First-principles data

NaLaTi2O6 in No. 123, +1% biaxial strain in the (100) plane
functional: r²SCAN
energy relative to the unstrained structure: 2.626 meV per atom
mean biaxial stress (tension positive): 3.846 GPa

LiBa2OsO6 in No. 225, Mössbauer signal from 189Os nuclei
functional: r²SCAN
Os IS (vs. 189Ir source): -1.86 mm/s
e²qQ for Os: 0.00 mm/s